According to r2SCAN meta-GGA, orthorhombic P2SI4 [Fdd2, No. 43] has a unit cell volume (56 atoms) of 2374 Å³.